DFT results

At the r²SCAN level, Pa5PuN6 (space group C2/m) shows a nearest-neighbour Pa–N distance of 2.43 Å and a nearest-neighbour Pu–N distance of 2.52 Å.

According to r²SCAN, Sc<sub>3</sub>Y<sub>5</sub>As<sub>8</sub> (space group R-3m) has a nearest-neighbour Sc–As distance of 2.79 Å and a nearest-neighbour Y–As distance of 2.85 Å.

According to r²SCAN, In<sub>2</sub>TiZr<sub>9</sub> (space group P4/mmm) has a nearest-neighbour Zr–Ti distance of 3.12 Å, a nearest-neighbour Zr–Zr distance of 3.12 Å and a nearest-neighbour Zr–In distance of 3.15 Å.

At the r2SCAN+rVV10 level, LaSr<sub>2</sub>Te<sub>3</sub> (space group P-3m1) shows a nearest-neighbour La–Te distance of 3.27 Å and a nearest-neighbour Sr–Te distance of 3.30 Å.